With PET-OMAD-S (machine-learned potential), we obtain for cubic InZnAuTi (F-43m, no. 216) a lowest optical phonon at the zone centre (negative if imaginary) of 101.8 cm⁻¹.
When Zn3P2 (P42/nmc) is measured, the formation enthalpy is -38 kcal/mol (298 K). Calculations on alpha-Zn3P2 (P42/nmc) with SCAN yield a formation energy of -0.2 eV per atom.
With r2SCAN+U, we obtain for rhombohedral TiPu3Rb2O12 (R-3, no. 148) a mean Bader charge (Rb) of 0.92 e, a mean Bader charge (Pu) of 2.71 e, a mean Bader charge (Ti) of 2.42 e and a mean Bader charge (O) of -1.03 e.
Calculations on InSb(100) deposited on BaAgP(10-10), coincidence cell 2 with r2SCAN+rVV10 yield a work of separation of 0.924 J/m², a shortest distance across of 2.67 Å and an interface dipole of 0.348 eV.